DFT results

Pt2Pd2Zn in Immm by PBEsol+DMFT → electronic heat capacity coefficient γ 10.440 mJ/(mol K²)
NbFe2Si in Fm-3m by PBEsol+DMFT → electronic heat capacity coefficient γ 22.620 mJ/(mol K²)